Calculated properties

Within r2SCAN, cubic Ne2LuInF6 (space group No. 225) is found to have a cell volume V (40 atoms) of 596.0 Å³.